First-principles data

We ran DFT-HSE06 on C3H5N3O8 (Cmc21) and found that its calculated bandgap energy is 5.6 eV.

We ran DFT-HSE06 on β-zinc orthoarsenite (remark: doubtful) and found that its harmonic mean of the directional hole effective masses is 3.191 m₀.